Simulation summary

[DFT (r2SCAN)] double perovskite Sr2LuIrO6: heat capacity C_v at 50 K = 45 J/(mol K), heat capacity C_v at 100 K = 104 J/(mol K), heat capacity C_v at 200 K = 173 J/(mol K), heat capacity C_v at 298 K = 205 J/(mol K), heat capacity C_v at 600 K = 236 J/(mol K), heat capacity C_v at 1000 K = 244 J/(mol K)